{"compound": "K4OS", "space_group": "Pnna", "method": "HSE06", "unit cell volume (24 atoms) [Å³]": 714.2}
{"compound": "Li2O", "space_group": "P42/mnm", "method": "rigid-ion Morse (force field)", "unit cell volume (Z = 2) [Å³]": 59.81}
{"compound": "ordered Mg0.4Zn0.6S0.4Se0.6", "space_group": "Imm2, no. 44", "method": "PET-OMat-S (machine-learned potential)", "volume of the unit cell (20 atoms) [Å³]": 468.4}
{"compound": "Co4SiGe", "space_group": "Pmn21, no. 31", "method": "GGA-PBEsol", "volume of the unit cell [Å³]": 128.0, "number of formula units Z": 2, "volume per atom [Å³]": 10.67}
{"compound": "LiNbO3-type zinc metatitanate", "method": "r²SCAN", "cell volume (hexagonal axes) [Å³]": 307.8, "number of atoms in the cell": 30}
{"compound": "CaIrO3", "space_group": "Cmcm", "method": "PBEsol, at 300 K with vibrations, on the crystal relaxed again in that", "unit cell volume [Å³]": 225.2, "number of formula units Z": 4}
{"compound": "intermetallic RhNiCu", "space_group": "I4mm, no. 107", "method": "GGA-PBE", "volume of the unit cell (Z = 2) [Å³]": 74.94}
{"compound": "SrCa3Cu4", "space_group": "P3m1", "method": "HISS", "unit cell volume [Å³]": 231.8, "number of formula units Z": 1}
{"compound": "KNa2AlH6", "space_group": "R3", "method": "GGA-PBEsol", "unit cell volume (hexagonal axes, 30 atoms) [Å³]": 364.2}
{"compound": "intermetallic NiAu2Zn3", "space_group": "P4/mmm, no. 123", "method": "PET-OMat-S (machine-learned potential)", "cell volume [Å³]": 88.89, "number of atoms in the cell": 6}
{"compound": "lead tin phosphide PbSnP2", "space_group": "P3m1, no. 156", "method": "PBE+D3(BJ)", "cell volume V (Z = 1) [Å³]": 120.9}
{"compound": "lanthanum silver sulfide La5AgS8", "space_group": "I-4, no. 82", "method": "SevenNet-l3i5 (machine-learned potential)", "cell volume (28 atoms) [Å³]": 663.3}
{"compound": "CuSn4", "space_group": "Ccce", "method": "MACE-MPA-0 (machine-learned potential)", "cell volume (20 atoms) [Å³]": 492.8}
{"compound": "radium strontium nickel silicide RaSrNi2Si2", "space_group": "C2221, no. 20", "method": "r²SCAN", "unit cell volume (Z = 4) [Å³]": 570.5}
{"compound": "stannous chlorofluoride (SnClF)", "space_group": "Pnma, no. 62", "method": "r²SCAN", "conventional cell volume [Å³]": 280.3, "number of atoms in the cell": 12}
{"compound": "rubidium potassium indium antimonide Rb2KInSb2", "space_group": "Ibam, no. 72", "method": "r2SCAN+rVV10", "unit cell volume [Å³]": 958.8, "number of formula units Z": 4, "volume per atom [Å³]": 39.95}
{"compound": "Ti4RuZn3", "space_group": "P4/mmm", "method": "r²SCAN", "cell volume V (Z = 1) [Å³]": 120.2}
{"compound": "mercury monoxide (HgO)", "space_group": "P63mc, no. 186", "method": "rev-vdW-DF2", "remark": "doubtful", "volume of the unit cell [Å³]": 71.40, "number of formula units Z": 2}
{"compound": "2H-indium monoarsenide", "method": "rev-vdW-DF2", "unit cell volume [Å³]": 118.6, "number of formula units Z": 2}
{"compound": "PtCuAl4", "space_group": "Cmmm", "method": "PET-OMat-S (machine-learned potential)", "unit cell volume [Å³]": 204.6, "number of atoms in the cell": 12}
{"compound": "CsLiSn2", "space_group": "Fd-3m", "method": "r²SCAN", "unit cell volume [Å³]": 2461, "number of formula units Z": 16}
{"compound": "SnTe", "space_group": "R3m", "method": "r²SCAN", "conventional cell volume (hexagonal axes) [Å³]": 197.3, "number of formula units Z": 3, "volume per atom [Å³]": 32.89}
{"compound": "ordered Hg0.5Cd0.5Se", "space_group": "P3m1, no. 156", "method": "r²SCAN", "conventional cell volume (4 atoms) [Å³]": 117.3}
{"compound": "corundum-type dititanium trioxide", "method": "MACE-MPA-0 (machine-learned potential)", "conventional cell volume (hexagonal axes) [Å³]": 316.8, "number of formula units Z": 6}
{"compound": "magnesium titanium nitride MgTiN2", "space_group": "R-3m, no. 166", "method": "SCAN", "cell volume (hexagonal axes) [Å³]": 116.6, "number of atoms in the cell": 12}
{"compound": "scandium nickel tin telluride Sc6NiSnTe", "space_group": "P-6, no. 174", "method": "GGA-PBE", "unit cell volume [Å³]": 197.8, "number of formula units Z": 1, "volume per atom [Å³]": 21.98}
{"compound": "CsNaVF2Br4", "space_group": "I-4m2", "method": "SevenNet-0 (machine-learned potential)", "volume of the conventional unit cell (18 atoms) [Å³]": 552.2}
{"compound": "sodium zinc indium telluride NaZn2InTe4", "space_group": "R-3m, no. 166", "method": "r²SCAN", "volume of the unit cell (hexagonal axes, Z = 3) [Å³]": 712.8}
{"compound": "K2Li2SeS", "space_group": "Imma, no. 74", "method": "PET-OMAD-S (machine-learned potential)", "unit cell volume [Å³]": 537.8, "number of formula units Z": 4}
{"compound": "calcium magnesium oxide Ca3MgO4", "space_group": "Cmmm, no. 65", "method": "r²SCAN", "cell volume [Å³]": 203.4, "number of atoms in the cell": 16, "volume per atom [Å³]": 12.71}
{"compound": "In4BP3Sb2", "space_group": "Cm, no. 8", "method": "GGA-PBEsol", "unit-cell volume (20 atoms) [Å³]": 504.3}
{"compound": "barium calcium hafnium oxide BaCaHf2O6", "space_group": "P4/mmm, no. 123", "method": "GGA-PBEsol", "unit-cell volume [Å³]": 138.7, "number of formula units Z": 1}